r2SCAN meta-GGA gives tetragonal AuGe₂Zr in P4/mmm, No. 123 a volume of the unit cell of 71.55 Å³, a number of atoms in the cell of 4 and a volume per atom of 17.89 Å³. GGA-PBEsol predicts that BaSrPt2As2 in P-3m1 has a unit cell volume (6 atoms) of 146.0 Å³. GGA-PBEsol gives cubic Cu₂LuMg in Fm3̄m, No. 225 a unit cell volume of 269.4 Å³ and a number of formula units Z of 4. PBEsol+D3(BJ)-ATM predicts that cubic indium arsenide in F4̄3m, No. 216 has a volume of the unit cell of 219.4 Å³ and a number of formula units Z of 4. rev-vdW-DF2 gives hexagonal ReS₄W in P6̄m2, No. 187 a unit cell volume of 106.8 Å³, a number of atoms in the cell of 6 and a volume per atom of 17.80 Å³. PET-OMat-S+D3(BJ) (machine-learned potential) predicts that rhombohedral HfI₆Li₂ in R3̄, No. 148 has a unit cell volume (hexagonal axes, 27 atoms) of 876.7 Å³ and a volume per atom of 32.47 Å³. r2SCAN meta-GGA predicts that cubic Ag₄O₄STe in P2₁3, No. 198 has a unit-cell volume of 665.9 Å³, a number of formula units Z of 4 and a volume per atom of 16.65 Å³. r2SCAN meta-GGA predicts that LaZrSbO6 in P312 has a conventional cell volume of 130.8 Å³ and a number of formula units Z of 1. rMS-RPBEl gives cubic MgPd₂Zn in Fm3̄m, No. 225 a cell volume of 237.3 Å³ and a number of formula units Z of 4. MACE-MPA-0 (machine-learned potential) gives Be2CdZnS4 in P3m1 a unit cell volume of 148.9 Å³ and a number of atoms in the cell of 8. r2SCAN meta-GGA gives orthorhombic N₄NbV₃ in Pmm2, No. 25 a cell volume (Z = 1) of 73.02 Å³. r2SCAN+rVV10 gives orthorhombic MnSe₈Ta₃ in Imm2, No. 44 a unit-cell volume of 522.2 Å³ and a number of atoms in the cell of 24. r2SCAN meta-GGA predicts that monoclinic GaIn₄Mg in C2/m, No. 12 has a cell volume (Z = 2) of 284.8 Å³. HSE06 hybrid DFT predicts that hexagonal BaNaO₆ReTa in P6₃mc, No. 186 has a unit cell volume of 521.2 Å³ and a number of atoms in the cell of 40. PET-OMAD-S (machine-learned potential) predicts that rhombohedral As₂In₅N₂P in R3m, No. 160 has a cell volume (hexagonal axes, Z = 3) of 663.8 Å³. r2SCAN+rVV10 gives trigonal Ga₂Ge₂S₅ in P3̄m1, No. 164 a cell volume of 170.9 Å³, a number of atoms in the cell of 9 and a volume per atom of 18.98 Å³.